Compound; Symmetry; System; Theory; Remark; Result
La3Zn; No. 123; -; r²SCAN; -; "real part of the relative permittivity at 633 nm -6.4; imaginary part of the dielectric function at 633 nm 23"
rocksalt ScP(100) slab; No. 225; outermost layer ScP, subsurface ScP; r²SCAN; -; "Sc surface-atom displacement along the outward normal, referenced to the slab center -0.10 angstrom; P surface-atom displacement along the outward normal, referenced to the slab center 0.07 angstrom"
Cs2U2NpSe6; No. 12; -; r2SCAN+rVV10; -; saturation magnetization 0.26 T
Pt3InO6; No. 65; -; r²SCAN; -; DOS at E_F with SOC 0.29 per eV per atom
Sb (0001)/SiGe (110) interface; -; -; r2SCAN+rVV10; this method failed a lab check: work of separation; work of separation 0.86 J m⁻²
CaIn2SnCl6; No. 146; -; r2SCAN+rVV10; -; "Ca–Cl nearest-neighbor distance 2.72 angstrom; Sn–Cl nearest-neighbor distance 2.77 angstrom; In–Cl nearest-neighbor distance 3.04 angstrom"
HfTaAl2; Cmmm; -; SCAN; -; E_f -0.32 eV/atom
ZrTi2Ni9; No. 166; -; r2SCAN + spin-orbit coupling; The undoped crystal's own electrons and holes change the coefficient by 10 μV/K or more up to 10²¹ per cm³ at 300 K, up to 10²¹ at 600 K and up to 10²¹ at 900 K, and the second set's often at heavier doping and lower temperature too. Those values, of which some even have their sign reversed, hang on the overlap, and on giving electrons and holes the same relaxation time. HSE06 gives these bands no gap; "carrier concentration n = p in the undoped material at 300 K 8.9e+20 cm⁻³; carrier concentration n = p in the undoped material at 600 K 1e+21 cm⁻³; carrier concentration n = p in the undoped material at 900 K 1.2e+21 cm⁻³"
ZnSe; Fm-3m; electrons; HSE06 + spin-orbit coupling; -; "absolute Seebeck coefficient S(T = 300 K) at doping level N = 1e+18 cm⁻³ 46 uV/K; absolute Seebeck coefficient S(T = 300 K) at doping level N = 1e+19 cm⁻³ 44 uV/K; absolute Seebeck coefficient S(T = 300 K) at doping level N = 1e+20 cm⁻³ 22 uV/K"
ZrTiPt2Si2; No. 115; -; sX-LDA; -; lowest q = 0 optical phonon frequency ν_opt (minus sign if imaginary) 102.9 1/cm
RbAmGeS4; No. 4; -; r2SCAN+rVV10; -; calculated band gap 0.40 eV
C4H3CuI2N2; No. 14; -; r2SCAN+rVV10; -; "G 7.2 GPa; E-modulus 19.3 GPa; Poisson's ratio 0.35; mass density 3.53 g/cm3; bulk modulus under hydrostatic loading 16.5 GPa; universal anisotropy index A^U 8.6"